Computed values

BaSnS2 [Pm] by r2SCAN+SOC => calculated energy gap 0.99 eV [lab value: BaSnS2 (monoclinic, P21/c): band gap = 2.4 eV]
Pu4Cl5F4 [I4/m] by HSE06 => calculated energy gap 0.00 eV